1. 20 nm Si:As ([As] = 1×10²¹ cm⁻³) on Si:Ga ([Ga] = 1×10¹⁷ cm⁻³) after a 1250 °C/0.006 s anneal: r²SCAN solubility by mass action in a pair-diffusion simulation electrically active surface concentration 19.3 10¹⁹ cm⁻³